Calculated properties

Zr$_{3}$S$_{2}$Te$_{2}$Se$_{2}$ (No. 1), ordered P1 structure with 40% unlike-atom pairs; r2SCAN+D3(BJ); energy relative to the P1 ordering with 67% unlike pairs: 0.979 meV/atom